{"compound": "Sr-Ag-Zn compound Sr₂Ag₄Zn₃", "space_group": "Fmmm", "method": "DFT-r2SCAN", "Im ε_inter at ħω = 3 eV": 4.8, "Im ε_inter at ħω = 5 eV": 4.3}
{"compound": "LaScMgSn2", "space_group": "I-4m2", "method": "DFT-r2SCAN", "Im ε_inter at ħω = 0.5 eV": 43, "Im ε_inter at ħω = 0.75 eV": 34, "Im ε_inter at ħω = 1 eV": 22, "Im ε_inter at ħω = 1.25 eV": 18, "Im ε_inter at ħω = 1.5 eV": 20, "Im ε_inter at ħω = 2 eV": 17}
{"compound": "BaSr2CaPt", "space_group": "P4/mmm", "method": "DFT-r2SCAN", "Im ε_inter at ħω = 0.5 eV": 32, "Im ε_inter at ħω = 0.75 eV": 32, "Im ε_inter at ħω = 1 eV": 29, "Im ε_inter at ħω = 1.25 eV": 23, "Im ε_inter at ħω = 1.5 eV": 15, "Im ε_inter at ħω = 2 eV": 6.4}
{"compound": "In5SnBi2", "space_group": "Pbam", "method": "r²SCAN+rVV10", "Im ε_inter at ħω = 3 eV": 10, "Im ε_inter at ħω = 5 eV": 1.8}